Compound  Symmetry  Theory  Result
CuNiCoFeO4  #8  r2SCAN+U  unit cell volume (32 atoms) 333.4 Å³
SnSb4O12  #60  DFT-r2SCAN  unit cell volume 1089 Å³; number of formula units Z 4